{"compound": "RhPtSi", "space_group": "F-43m", "method": "r²SCAN", "λ_dip (reflectance) [nm]": 720, "minimum reflectance of the dip [%]": 57}
{"compound": "TaRuPt2", "space_group": "I4/mmm", "method": "r²SCAN", "λ_dip (reflectance) [nm]": 440, "minimum reflectance of the dip [%]": 56}
{"compound": "Mg2Au2In", "space_group": "P4/mbm", "method": "r²SCAN", "λ_dip (reflectance) [nm]": 560, "minimum reflectance of the dip [%]": 81}
{"compound": "MgPt2In4", "space_group": "R-3m", "method": "r²SCAN", "λ_dip (reflectance) [nm]": 440, "minimum reflectance of the dip [%]": 46}
{"compound": "ScNi4Cu2", "space_group": "I4/mmm", "method": "r²SCAN", "λ_dip (reflectance) [nm]": 400, "minimum reflectance of the dip [%]": 56}
{"compound": "Mg5Ga4Al4", "space_group": "I4/m", "method": "r²SCAN", "λ_dip (reflectance) [nm]": 630, "minimum reflectance of the dip [%]": 69}
{"compound": "La5RuTe4", "space_group": "I4/m", "method": "r2SCAN+rVV10", "λ_dip (reflectance) [nm]": 510, "minimum reflectance of the dip [%]": 28}
{"compound": "Sr2Pt4InSn3", "space_group": "P-4m2", "method": "r²SCAN", "λ_dip (reflectance) [nm]": 650, "minimum reflectance of the dip [%]": 59}
{"compound": "Mg5Pd4Ag", "space_group": "P4/mmm", "method": "r²SCAN", "λ_dip (reflectance) [nm]": 480, "minimum reflectance of the dip [%]": 54}
{"compound": "Zr2RhPt5", "space_group": "Pbam", "method": "r²SCAN", "λ_dip (reflectance) [nm]": 580, "minimum reflectance of the dip [%]": 52}
{"compound": "ε-Cu3Sn", "space_group": "Pmmn", "method": "r²SCAN", "λ_dip (reflectance) [nm]": 670, "minimum reflectance of the dip [%]": 46}
{"compound": "V5Ru2", "space_group": "C2/m", "method": "r²SCAN", "λ_dip (reflectance) [nm]": 520, "minimum reflectance of the dip [%]": 59}